Computed values

compound; symmetry; theory; result
monoclinic MnPd₄Au; C2/m; r2SCAN; "shear modulus 52.7 GPa; modulus of elasticity in tension 143 GPa; Poisson ratio 0.36; density 12.2 g/cm3; bulk modulus (K) 165 GPa; universal anisotropy index (5G_V/G_R + K_V/K_R − 6) 1.2"
tetragonal PdPtCuIn; I4̄m2; r2SCAN; "shear modulus 56.3 GPa; modulus of elasticity in tension 152 GPa; Poisson ratio 0.35; density 13 g/cm3; bulk modulus (K) 172 GPa; universal anisotropy index (5G_V/G_R + K_V/K_R − 6) 0.65"
trigonal Cs₄Li₃Fe₂Cr₃O₁₆; P3; r²SCAN+U; "shear modulus 13 GPa; modulus of elasticity in tension 34 GPa"
tetragonal Y₂FePt₃Si₄; P4̄m2; r2SCAN; "shear modulus 57.7 GPa; modulus of elasticity in tension 153 GPa; Poisson ratio 0.32; density 9.22 g/cm3; bulk modulus (K) 143 GPa; universal anisotropy index (5G_V/G_R + K_V/K_R − 6) 0.39"
tetragonal ScVGe; I4/mmm; r2SCAN; "shear modulus 59 GPa; modulus of elasticity in tension 147 GPa"
orthorhombic MnB₄; Pnnm; r2SCAN; "shear modulus 263 GPa; modulus of elasticity in tension 602 GPa"
cubic Mn₂GaS₄; Fd3̄m; r2SCAN; "shear modulus 33.1 GPa; modulus of elasticity in tension 87.8 GPa; Poisson ratio 0.33; density 3.84 g/cm3; bulk modulus (K) 84.3 GPa; universal anisotropy index (5G_V/G_R + K_V/K_R − 6) 0.87"
cubic Ca₃Ni₄Si₄; I4̄3m; r2SCAN; "shear modulus 54.8 GPa; modulus of elasticity in tension 140 GPa; Poisson ratio 0.28; density 4.25 g/cm3; bulk modulus (K) 104 GPa; universal anisotropy index (5G_V/G_R + K_V/K_R − 6) 0.04"